At the r²SCAN level, Y2Au3Al4Sn in P-4m2 shows a reflection dip wavelength λ_dip of 710 nm and a dip reflectivity R_dip of 50 %.
According to r²SCAN, NiSnZr in P6_3mc has a reflection dip wavelength λ_dip of 430 nm and a dip reflectivity R_dip of 45 %.
According to r²SCAN, CaPd2Sb2 in P4/nmm has a reflection dip wavelength λ_dip of 480 nm and a dip reflectivity R_dip of 25 %.
At the r²SCAN level, Ni2Ti3Zr2 in C2/m shows a reflection dip wavelength λ_dip of 540 nm and a dip reflectivity R_dip of 51 %.
According to r²SCAN, MoGa5 in R-3c has a reflection dip wavelength λ_dip of 580 nm and a dip reflectivity R_dip of 52 %.
At the r²SCAN level, Rh3Si2Y in P6/mmm shows a reflection dip wavelength λ_dip of 420 nm and a dip reflectivity R_dip of 37 %.
According to r²SCAN, Zr3Mn2Pd in P4/mmm has a reflection dip wavelength λ_dip of 410 nm and a dip reflectivity R_dip of 40 %.
At the r²SCAN level, TaZn in Cmme shows a reflection dip wavelength λ_dip of 460 nm and a dip reflectivity R_dip of 48 %.
At the r²SCAN level, Ta2GaB in P63/mmc shows a reflection dip wavelength λ_dip of 440 nm and a dip reflectivity R_dip of 43 %.
According to r²SCAN, IrPt2Zr in P4/mmm has a reflection dip wavelength λ_dip of 600 nm and a dip reflectivity R_dip of 49 %.
At the r2SCAN+rVV10 level, BiPdSr in P-6m2 shows a reflection dip wavelength λ_dip of 730 nm and a dip reflectivity R_dip of 10 %.
According to r²SCAN, Bi2IrZr4 in I4/mcm has a reflection dip wavelength λ_dip of 440 nm and a dip reflectivity R_dip of 40 %.
According to r²SCAN, GeHfRhRu in I-4m2 has a reflection dip wavelength λ_dip of 700 nm and a dip reflectivity R_dip of 44 %.
According to r2SCAN+rVV10, TlHgAuTe2 in P2/c has a reflection dip wavelength λ_dip of 580 nm and a dip reflectivity R_dip of 40 %.
At the r²SCAN level, Ti2MnRu in Fm-3m shows a reflection dip wavelength λ_dip of 620 nm and a dip reflectivity R_dip of 52 %.
According to r²SCAN, ordered Hf0.5Ti0.5As in P-3m1 has a reflection dip wavelength λ_dip of 450 nm and a dip reflectivity R_dip of 40 %.
According to r²SCAN, Ti4Mn3Pt in Pmmm has a reflection dip wavelength λ_dip of 520 nm and a dip reflectivity R_dip of 52 %.
According to r²SCAN, Al5IrSr in P4/mmm has a reflection dip wavelength λ_dip of 480 nm and a dip reflectivity R_dip of 48 %.
According to r²SCAN, Ca2Pt2InSn3 in Cm has a reflection dip wavelength λ_dip of 720 nm and a dip reflectivity R_dip of 50 %.
At the r²SCAN level, ScTaSbO6 in P42nm shows a reflection dip wavelength λ_dip of 440 nm and a dip reflectivity R_dip of 10 %.
According to r2SCAN+rVV10, Se2Ti in P6_3mc has a reflection dip wavelength λ_dip of 500 nm and a dip reflectivity R_dip of 24 %.
At the r²SCAN level, AuCuInRh in Pmmm shows a reflection dip wavelength λ_dip of 440 nm and a dip reflectivity R_dip of 48 %.
At the r²SCAN level, La2NiP2Pt in P-6m2 shows a reflection dip wavelength λ_dip of 440 nm and a dip reflectivity R_dip of 33 %.
According to r²SCAN, IrSeY2 in R-3m has a reflection dip wavelength λ_dip of 450 nm and a dip reflectivity R_dip of 30 %.
At the r²SCAN level, AlAu3Ca2Zn4 in P-4m2 shows a reflection dip wavelength λ_dip of 700 nm and a dip reflectivity R_dip of 71 %.
According to r²SCAN, AuMgZr in P6_3/mmc has a reflection dip wavelength λ_dip of 510 nm and a dip reflectivity R_dip of 46 %.
At the r²SCAN level, Fe3Mn5 in Cmmm shows a reflection dip wavelength λ_dip of 480 nm and a dip reflectivity R_dip of 53 %.
According to r²SCAN, YPt7P2 in I4/mmm has a reflection dip wavelength λ_dip of 490 nm and a dip reflectivity R_dip of 49 %.
According to r²SCAN, La4NbN5 in I4 has a reflection dip wavelength λ_dip of 640 nm and a dip reflectivity R_dip of 12 %.
At the r²SCAN level, YScCTe in P63mc shows a reflection dip wavelength λ_dip of 450 nm and a dip reflectivity R_dip of 29 %.
According to r²SCAN, As2CoPd2Rh in P-4m2 has a reflection dip wavelength λ_dip of 440 nm and a dip reflectivity R_dip of 44 %.
According to r²SCAN, As2AuCa2 in C2/m has a reflection dip wavelength λ_dip of 560 nm and a dip reflectivity R_dip of 37 %.